Calculated properties

Q: What does r²SCAN give for orthorhombic Sr2RhO3 (Immm)?
A: The strontium electric field gradient (Vzz) is 0.80 ×10²¹ V/m², the electric field gradient asymmetry η at the strontium nucleus is 0.79, the magnitude of the Sr quadrupole coupling constant is 5.91 MHz, the highest zero-field quadrupole resonance frequency of the Sr nuclei is 0.933 MHz, the rhodium electric field gradient (Vzz) is -9.94 ×10²¹ V/m² and the electric field gradient asymmetry η at the rhodium nucleus is 0.92.

Q: What does r²SCAN give for trigonal Na2LiRhH6 (P-3m1)?
A: The sodium electric field gradient (Vzz) is 1.35 ×10²¹ V/m², the electric field gradient asymmetry η at the sodium nucleus is 0.00, the magnitude of the Na quadrupole coupling constant is 3.40 MHz, the highest zero-field quadrupole resonance frequency of the Na nuclei is 1.70 MHz, the lithium electric field gradient (Vzz) is -0.31 ×10²¹ V/m² and the electric field gradient asymmetry η at the lithium nucleus is 0.00.

Q: What does r²SCAN give for orthorhombic NbAuB (Cmcm)?
A: The niobium electric field gradient (Vzz) is 4.24 ×10²¹ V/m², the electric field gradient asymmetry η at the niobium nucleus is 0.98, the magnitude of the Nb quadrupole coupling constant is 32.8 MHz and the highest zero-field quadrupole resonance frequency of the Nb nuclei is 5.02 MHz.

Task: estimate the r²SCAN result for TlMnHfS3 (Cmcm).
Answer: hafnium electric field gradient (Vzz) 4.23 ×10²¹ V/m², electric field gradient asymmetry η at the hafnium nucleus 0.93, magnitude of the Hf quadrupole coupling constant 345 MHz and highest zero-field quadrupole resonance frequency of the Hf nuclei 67.1 MHz